1. CsPdF₃ (R-3m, No. 166): HSE06 unit-cell volume (hexagonal axes, Z = 12) 1106 Å³
2. TbPd₂Ge₂ (I4/mmm, No. 139): r2SCAN unit-cell volume 181.8 Å³, number of atoms in the cell 10, volume per atom 18.18 Å³
3. Ba2BiMnO6 (Fm-3m): r²SCAN+U unit-cell volume 560.8 Å³, number of atoms in the cell 40
4. NaVCl₃ (Pnma, No. 62): r²SCAN+rVV10 unit-cell volume 410.4 Å³, number of atoms in the cell 20, volume per atom 20.52 Å³
5. LaYTa₂O₈ (P2, No. 3): SevenNet-l3i5 (machine-learned potential) unit-cell volume 160.8 Å³, number of atoms in the cell 12
6. TiCoSi (Pnma, No. 62): SevenNet-l3i5 (machine-learned potential) unit-cell volume 155.4 Å³, number of formula units Z 4
7. Ru5Ir (P-6m2): PET-OMat-S (machine-learned potential) unit-cell volume (Z = 1) 83.34 Å³
8. Ca₅VP₄ (P2₁/m, No. 11): r2SCAN unit-cell volume 918.4 Å³, number of formula units Z 4
9. Bi₃MoO₆Cl₃ (P2₁/m, No. 11): r²SCAN+D4 unit-cell volume 449.0 Å³, number of atoms in the cell 26
10. DyRh₂B₂ (I4/mmm, No. 139): r2SCAN unit-cell volume 135.5 Å³, number of atoms in the cell 10
11. Al₅P₄As (I-4, No. 82): MACE-MPA-0 (machine-learned potential) unit-cell volume 423.1 Å³, number of formula units Z 2
12. CN (P-6m2, No. 187): r2SCAN unit-cell volume (Z = 1) 12.07 Å³
13. Ga₄Al₂PSb₅ (R3, No. 146): HSE06 unit-cell volume (hexagonal axes, 36 atoms) 986.4 Å³
14. Nb2TiVSi4 (Pmm2): MACE-MPA-0 (machine-learned potential) (remark: doubtful: it relaxed to a cell whose proportions differ from the given one's by over 8%) unit-cell volume (8 atoms) 119.5 Å³, volume per atom 14.93 Å³
15. Bi₂TiO₅ (Cmc2₁, No. 36): PBE0 unit-cell volume (32 atoms) 510.7 Å³
16. CaPb4Se2S3 (C2/m): PET-OMat-S (machine-learned potential) unit-cell volume 553.0 Å³, number of formula units Z 2